Calculated properties

Q: What does SevenNet-l3i5 (machine-learned potential) give for Sr2TaNbO7 [Amm2]?
A: The cell volume V is 638.8 Å³ and the number of formula units Z is 4.

Task: estimate the PBE+D3(BJ) result for trigonal Ga4Se3S [P3m1].
Answer: cell volume V 189.3 Å³ and number of formula units Z 1

Q: What does AM05 give for InGaSb2 [Cm]?
A: The volume of the unit cell is 202.7 Å³ and the number of formula units Z is 2.

Q: What does PBEsol give for orthorhombic Mg2AgPd3Zn2 [Fmmm]?
A: The unit cell volume (Z = 4) is 475.5 Å³.

Task: estimate the r2SCAN+D4 result for PI3 [P63].
Answer: volume of the conventional unit cell (Z = 2) 328.1 Å³ and volume per atom 41.01 Å³

Task: estimate the r2SCAN result for tetragonal Li2CdSiSe4 [I-4].
Answer: cell volume V 389.0 Å³ and number of formula units Z 2

Q: What does BEEF-vdW give for Mn2FeV3O8 [R3m]?
A: The conventional cell volume (hexagonal axes, 42 atoms) is 466.6 Å³.

Q: What does r2SCAN give for monoclinic HfInB [C2/m]?
A: The volume of the conventional unit cell is 194.5 Å³, the number of formula units Z is 4 and the volume per atom is 16.21 Å³.

Q: What does PBEsol give for cubic In2AuBi [F-43m]?
A: The unit cell volume is 389.4 Å³, the number of atoms in the cell is 16 and the volume per atom is 24.34 Å³.

Task: estimate the SOGGA result for rhombohedral Sr2SiGeH12 [R-3m].
Answer: unit cell volume (hexagonal axes, 48 atoms) 461.6 Å³ and volume per atom 9.616 Å³

Task: estimate the PBE+D3(BJ) result for trigonal VAsCl [P3m1].
Answer: unit cell volume (Z = 3) 156.3 Å³ and volume per atom 17.37 Å³

Q: What does r2SCAN give for monoclinic ZrNbSi2 [P2_1/m]?
A: The volume of the conventional unit cell (8 atoms) is 131.6 Å³.

Q: What does r2SCAN give for trigonal TlCu(SO4)2 [P-3]?
A: The unit cell volume (12 atoms) is 163.6 Å³.

Q: What does r2SCAN give for monoclinic AgAl3Te5 [Cc]?
A: The volume of the unit cell is 1133 Å³ and the number of atoms in the cell is 36.

Q: What does rev-vdW-DF2 give for rhombohedral Ge2Ga2Te5 [R3m]?
A: The unit cell volume (hexagonal axes, 27 atoms) is 737.8 Å³.

Q: What does PET-OMat-S (machine-learned potential) give for cubic Fe3Sn [Fm-3m]?
A: The unit cell volume is 217.0 Å³, the number of formula units Z is 4 and the volume per atom is 13.56 Å³.

Task: estimate the PBE+D3(BJ) result for SbNbCl8 [P2].
Answer: unit cell volume 282.3 Å³ and number of atoms in the cell 10

Task: estimate the r2SCAN result for trigonal K3ScTa2O8 [P-3m1].
Answer: cell volume 228.9 Å³, number of formula units Z 1 and volume per atom 16.35 Å³

Task: estimate the SevenNet-0 (machine-learned potential) result for orthorhombic Ti3WSi8 [Amm2].
Answer: cell volume V 344.0 Å³ and number of formula units Z 2

Task: estimate the PBEsol result for beta-CdTeO3 [Pnma].
Answer: unit-cell volume (Z = 16) 1174 Å³ and volume per atom 14.68 Å³

Task: estimate the Stillinger-Weber (force field) result for orthorhombic Zn4Se3Te [Pmm2].
Answer: cell volume 194.2 Å³ and number of formula units Z 1

Q: What does r2SCAN give for Sr4Ag2N [I4/mmm]?
A: The unit-cell volume is 430.7 Å³, the number of atoms in the cell is 14 and the volume per atom is 30.76 Å³.

Q: What does SevenNet-0 (machine-learned potential) give for LaNdCuO4 [I4mm]?
A: The volume of the conventional unit cell (Z = 2) is 199.5 Å³.

Task: estimate the r2SCAN+rVV10 result for orthorhombic SrSnSe3 [Pnma].
Answer: volume of the unit cell (20 atoms) 516.0 Å³